Cu1 Mg5 Pt4 (P4/mmm, #123)
functional: r²SCAN
states at the Fermi level: 0.23 per eV per atom

Nb8 Ta1 (I4/mmm, #139)
functional: r²SCAN
states at the Fermi level: 1.38 per eV per atom

V5Mo6Al (Cmmm)
functional: r²SCAN
states at the Fermi level: 0.81 per eV per atom

As2 Hf6 V1 (P$\bar{6}$2m, #189)
functional: r²SCAN
states at the Fermi level: 0.67 per eV per atom

Ba2 Pd4 Sb3 Sr1 (P$\bar{4}$m2, #115)
functional: r2SCAN+rVV10
states at the Fermi level: 0.43 per eV per atom

Ag2 O4 Pt1 (C2/m, #12)
functional: r²SCAN
states at the Fermi level: 0.19 per eV per atom

Al1 Cu2 Rh1 Sc4 (R$\bar{3}$m, #166)
functional: r²SCAN
states at the Fermi level: 0.61 per eV per atom

Co2 Ga4 Sc3 (C2/m, #12)
functional: r²SCAN
states at the Fermi level: 0.54 per eV per atom

B1 Sb1 Sc3 (Pm$\bar{3}$m, #221)
functional: r²SCAN
states at the Fermi level: 0.51 per eV per atom

Y2Fe7B3 (P6/mmm)
functional: r²SCAN
states at the Fermi level: 0.26 per eV per atom

Pt1 Y2 Zn1 (P2$_1$/m, #11)
functional: r²SCAN
states at the Fermi level: 0.74 per eV per atom

Mn12 Sc2 Si7 (P$\bar{6}$, #174)
functional: r²SCAN
states at the Fermi level: 0.36 per eV per atom